{"compound": "(101)-oriented Ba2ZnN2 surface", "space_group": "I4/mmm, #139", "method": "r2SCAN+rVV10", "surface energy [J/m^2]": 0.74}